Simulation summary

crystal & space group & system & theory & remark & result \\
\hline
Ag3PS4 & Pmn21 & +0.5% (001) biaxial strain & r²SCAN+D3(BJ)-ATM & - & E_strained − E_unstrained 0.274 meV/atom; direction-averaged in-plane stress σip (positive for tension) 0.419 GPa \\
potassium tantalum niobium oxide (K2TaNbO6) & Cm & uniaxially strained by +2% along [001], zero transverse strain & PET-OMAD-S (machine-learned potential) & doubtful & E_strained − E_unstrained 2.789 meV/atom; applied uniaxial stress (σ > 0 for tension) 3.083 GPa \\
YScAlN3 & P3m1 & -1.6% uniaxial strain along [1-100] & PET-OMAD-S (machine-learned potential) & - & E_strained − E_unstrained 2.747 meV/atom; applied uniaxial stress (σ > 0 for tension) -5.042 GPa \\
Ag2CdSiSSe3 & Cm & -1% (001) biaxial strain & SevenNet-0 (machine-learned potential) & - & E_strained − E_unstrained 0.589 meV/atom; direction-averaged in-plane stress σip (positive for tension) -0.378 GPa \\
NiAs-type SnCu & P63/mmc & -2.4% biaxial strain in the (10-10) plane & PET-OMAD-S (machine-learned potential) & - & E_strained − E_unstrained 8.544 meV/atom; direction-averaged in-plane stress σip (positive for tension) -3.248 GPa \\
HgInTeI & P3m1 & +1.6% biaxial strain in the (0001) plane, other dimensions held & LDA & - & E_strained − E_unstrained 3.282 meV/atom; direction-averaged in-plane stress σip (positive for tension) 0.936 GPa \\
MgCd7SSe7 & P3m1 & -1.5% (0001) biaxial strain & mBEEF & - & E_strained − E_unstrained 4.110 meV/atom; direction-averaged in-plane stress σip (positive for tension) -1.337 GPa \\
C15 Au2Pb & - & -1.5% (001) biaxial strain & PET-OMat-S (machine-learned potential) & - & E_strained − E_unstrained 0.789 meV/atom; direction-averaged in-plane stress σip (positive for tension) -0.411 GPa \\
In3AlSbP2As & Ima2 & -2% (001) biaxial strain & GGA-PBEsol & - & E_strained − E_unstrained 5.648 meV/atom; direction-averaged in-plane stress σip (positive for tension) -1.707 GPa \\
SeS2 & C2 & uniaxially strained by +1.5% along [010], zero transverse strain & BEEF-vdW & doubtful: it relaxed to a cell whose proportions differ from the given one's by over 8% & E_strained − E_unstrained 0.050 meV/atom; applied uniaxial stress (σ > 0 for tension) 0.092 GPa \\
Bi2Ge2O7 & Fd-3m & +1.2% uniaxial strain along [001] & r²SCAN & - & E_strained − E_unstrained 1.177 meV/atom; applied uniaxial stress (σ > 0 for tension) 2.810 GPa \\
cesium potassium zinc phosphide (Cs2K2ZnP2) & R-3m & -0.75% (11-20) biaxial strain & WC & - & E_strained − E_unstrained 0.471 meV/atom; direction-averaged in-plane stress σip (positive for tension) -0.273 GPa \\